Crystal	Symmetry	Method	Result
monoclinic RbKLi2Mn4As4	Cm	r²SCAN	unit cell volume 563.8 Å³; number of formula units Z 2
InAl2P2As	Imm2	GFN1-xTB (tight binding)	conventional cell volume 277.3 Å³; number of formula units Z 2
tetragonal Ge	I4/mmm	PET-OMat-S+D3(BJ) (machine-learned potential)	cell volume V 196.4 Å³; number of atoms in the cell 8
Cd2ZnSeTe2	C222	r²SCAN	cell volume V (Z = 2) 330.9 Å³
orthorhombic Li2ZnGeS4	Pmn21	HSE	cell volume 320.2 Å³; number of formula units Z 2
rhombohedral GaAlO3	R-3	GGA-PBE	unit cell volume (hexagonal axes) 282.5 Å³; number of atoms in the cell 30
cubic Ba2TiPbO6	Fm-3m	LAK	unit cell volume (40 atoms) 587.5 Å³
orthorhombic In3Al2P4N	Imm2	GGA-PBEsol	unit cell volume 415.4 Å³; number of atoms in the cell 20